| crystal | space group | system | functional | remark | result | experiment |
|---|---|---|---|---|---|---|
| Ni5Si3 | I4cm | - | r2SCAN | - | ε2^inter(0.5 eV) 61; ε2^inter(0.75 eV) 34; ε2^inter(1 eV) 27; ε2^inter(1.25 eV) 24; ε2^inter(1.5 eV) 27; ε2^inter(2 eV) 20 | - |
| LuAlO3 | Imma | - | HSE06 | - | V/N 9.9 Å³/atom | - |
| K2UF6 | P-62m | - | r2SCAN+U | - | energy above the convex hull 0.0 meV atom⁻¹; mass density 5.18 g/cc | density = 5.1 g/cm³ (β1, hexagonal, X-ray diffraction) |
| geversite (PtSb2) | - | - | r2SCAN | - | elastic constant C11 245 GPa; elastic constant C12 53.8 GPa; elastic constant C44 57.7 GPa | C11 = 260 GPa (pyrite, single crystal, 298 K, ultrasonic pulse-echo), C12 = 68 GPa (pyrite, single crystal, 298 K, ultrasonic pulse-echo), C44 = 59 GPa (pyrite, single crystal, 298 K, ultrasonic pulse-echo) |
| LaRhAsN | P4/nmm | - | r2SCAN | - | elastic constant C11 197 GPa; elastic constant C12 99.7 GPa; elastic constant C13 113 GPa; elastic constant C33 286 GPa; elastic constant C44 79.2 GPa; elastic constant C66 80.0 GPa | - |
| TlCaUBr6 | P-31c | - | r2SCAN+U | - | energy above the convex hull 27 meV atom⁻¹; mass density 4.59 g/cc | - |
| Gd3CuO6 | P-1 | temperature: 300, grain: 50 | r2SCAN+U | without scattering by spins | r2SCAN+U Boltzmann-transport lattice thermal conductivity κl along the highest-κ direction at 300 K 3.88 W/m·K; κl,avg (300 K, isotopically pure, BTE, r²SCAN+U) 3.48 W/m·K; a-axis lattice thermal conductivity κ_lat at 300 K (r2SCAN+U, phonon BTE) 3.86 W/m·K; lattice thermal conductivity along the b axis at 300 K (BTE, r2SCAN+U) 3.54 W/m·K; r²SCAN+U Boltzmann transport lattice thermal conductivity κ_lat along [001] at 300 K 3.05 W/m·K | - |
| CaMgAgAuCd | C2221 | - | r2SCAN+SOC | - | V/N 22.7 Å³/atom | - |